Simulation summary

At the DFT (r2SCAN) level, HgPd2PtO6 (space group Cmmm, #65) shows an opaque-surface solar absorptance α_sol of 55 %, a daylight transmittance of a 10 nm film of 30 %, a width of the energy range where the principal components of Re ε differ in sign of 0.00 eV and a mean imaginary dielectric constant ε₂ due to interband transitions at wavelengths of 800 to 2500 nm of 12.
At the r2SCAN+rVV10 level, BaP (space group Pbca, #61) shows a vibrational free energy at 50 K of 27 meV atom⁻¹, a vibrational free energy at 100 K of 21 meV atom⁻¹, a vibrational free energy at 200 K of -3 meV atom⁻¹, a vibrational free energy at 298 K of -38 meV atom⁻¹, a vibrational free energy at 600 K of -189 meV atom⁻¹ and a vibrational free energy at 1000 K of -449 meV atom⁻¹.
At the DFT (r2SCAN) level, Ba2Pd7 (space group R-3m) shows a real part of the dielectric function at 633 nm of -0.10 and an imaginary part of the relative permittivity at 633 nm of 19.
According to DFT (r2SCAN), the (110) surface of W3Fe3N (space group Fd-3m) (ending in half a plane of Fe over W2Fe3N) has an E_vac − EF of 4.20 eV.
At the hybrid DFT (HSE06) level, CaMgAmNbO6 (space group Pc, #7) shows a theoretical direct band gap of 3.23 eV.
At the DFT (r2SCAN) level, YZrNi2 (space group Amm2, #38) shows an Y 4d orbital occupancy per atom of 2.3, a mean energy of the filled yttrium 4d states measured from the Fermi level of -2.20 eV, a Zr 4d orbital occupancy per atom of 3.1, a mean energy of the filled zirconium 4d states measured from the Fermi level of -2.10 eV, a Ni 3d orbital occupancy per atom of 8.8 and a mean energy of the filled nickel 3d states measured from the Fermi level of -2.10 eV.
At the DFT (r2SCAN) level, Ca3ZnON2 (space group P4/mmm) shows an electronic contribution to the dielectric constant of 5.05, an ionic permittivity of 9.95, a refractive index of 2.25, a n_max − n_min of 0.246, a sub-gap reflectivity R of 0.147 and an electronic part of the polarisability (αel) of 14.6 Å³ per formula unit.
At the DFT (r2SCAN) level, CaAuSi (space group P63/mmc, #194) shows a Ca-site Vzz of -0.71 ×10²¹ V/m², an EFG asymmetry parameter η at the Ca site of 0.00, a magnitude of CQ(Ca) of 0.696 MHz, a Ca NQR frequency ν_NQR (highest line) of 0.149 MHz, a Si-site Vzz of 0.98 ×10²¹ V/m² and an EFG asymmetry parameter η at the Si site of 0.00.
At the r2SCAN+rVV10 level, Cs3Tl2AgBr9 (space group P-3m1, #164) shows a perceptual lightness L* of 52, an a* of 5, a b* (CIELAB color) of 29 and a chroma C* of 29.
At the DFT (r2SCAN) level, MnSc2S4 (space group Fd-3m, #227) shows a mean Mn Bader volume of 14.4 Å3, a mean Sc Bader volume of 10.1 Å3 and a mean S Bader volume of 28.6 Å3.
According to r2SCAN+rVV10, copper(111) [Fm-3m] with a zirconium silicon selenide (001) [P4/nmm] overlayer, fit 3 has an interfacial work of separation of 1.23 J/m^2, a minimum interfacial distance of 2.35 Å and a contact potential difference of -0.00274 eV.
According to DFT (r2SCAN), La2Pd6Ga (space group R-3m, #166) has a reflectivity (450 nm) of 51 %, a reflectivity (550 nm) of 52 %, a reflectivity (633 nm) of 48 % and a reflectivity (650 nm) of 47 %.